First-principles data

Calculations on intermetallic MgHgIn (space group P4mm) with PBEsol yield a crystallographic density D_x of 8.45 g/cm³ and a total density of states (TDOS) at E_F of 0.38 per eV per atom.
With r2SCAN, we obtain for intermetallic CoNi3Be4 (space group P4/mmm) a crystallographic density D_x of 6.55 g/cm³, an energy relative to competing phases of -20 meV/atom, an atomisation energy per atom of 4.66 eV atom⁻¹ and a total density of states (TDOS) at E_F of 0.16 per eV per atom.
With r2SCAN, we obtain for T′-Eu2CuO4 a crystallographic density D_x of 7.95 g/cm³, an energy relative to competing phases of -20 meV/atom and an atomisation energy per atom of 5.28 eV atom⁻¹.
With r2SCAN+U+rVV10, we obtain for the magnesium manganese chloride MgMn2Cl6 (space group Pnnm) a crystallographic density D_x of 2.92 g/cm³ and an energy relative to competing phases of 14 meV/atom.
With r2SCAN, we obtain for chalcopyrite CdGeAs2 a crystallographic density D_x of 5.50 g/cm³, an energy relative to competing phases of -21 meV/atom and an atomisation energy per atom of 2.82 eV atom⁻¹. Experiment gives CdGeAs2 (I-42d) a density of 5.6 g/cm³ (crystalline state).
Calculations on K2NiO2 (space group I4/mmm) with r2SCAN+rVV10 yield a crystallographic density D_x of 2.92 g/cm³, an energy relative to competing phases of -18 meV/atom and an atomisation energy per atom of 3.84 eV atom⁻¹.
With r2SCAN, we obtain for the sodium magnesium cobalt hydride NaMgCoH6 (space group P3m1) a crystallographic density D_x of 1.64 g/cm³ and an atomisation energy per atom of 2.60 eV atom⁻¹.
With r2SCAN, we obtain for PbCu(OH)4·H2O (space group P1) a crystallographic density D_x of 3.89 g/cm³, an energy relative to competing phases of 43 meV/atom and an atomisation energy per atom of 3.68 eV atom⁻¹.